Computed values

r2SCAN predicts that trigonal MgBe8C3N2 (P-3m1) has a magnetic moment of 0.00 μB per formula unit.
r²SCAN+D4 predicts that monoclinic AgRhP2O7 (P21/c) has a magnetic moment of 0.00 μB per formula unit.
r2SCAN predicts that orthorhombic MgSiN2 (Pmc21) has a magnetic moment of 0.00 μB per formula unit.
r²SCAN+rVV10 gives monoclinic NaMgGeSe3 (C2/m) a magnetic moment of 0.00 μB per formula unit.
optB86b-vdW gives tetragonal RhBi (P4/nmm) a magnetic moment of 0.00 μB per formula unit.
r²SCAN+rVV10 predicts that tetragonal Y2CuO4 (I4/mmm) has a magnetic moment of 0.00 μB per formula unit.
r2SCAN gives tetragonal Na4RuO4 (I4/m) (remark: the magnetic order is undecided) a magnetic moment of 0.00 μB per formula unit.
optB86b-vdW gives Bi4Te3Se3 (Cm) a magnetic moment of 0.00 μB per formula unit.
r2SCAN gives HfTiN2 (P63/mmc) a magnetic moment of 0.00 μB per formula unit.
HSE06 gives Lu4In2O9 (C2/c) a magnetic moment of 0.00 μB per formula unit.
r2SCAN gives tetragonal In2TeO6 (P42/mnm) a magnetic moment of 0.00 μB per formula unit.
r2SCAN predicts that hexagonal NaNi2SbTe2 (P63/mmc) has a magnetic moment of 0.00 μB per formula unit.